## trigonal KNaAg2Se2 (P-3m1)
GGA-PBEsol results
volume of the conventional unit cell: 144.2 Å³
number of formula units Z: 1
volume per atom: 24.04 Å³